Simulation summary

## hafnium manganese phosphide (Hf3MnP4) [P3m1]
r2SCAN results
density: 9.061 g/cm^3
average nearest-neighbor distance: 2.484 angstrom
lattice constant a: 3.622 angstrom
lattice parameter c: 11.52 angstrom
mean distance between the manganese site and the 6 closest atoms: 2.352 angstrom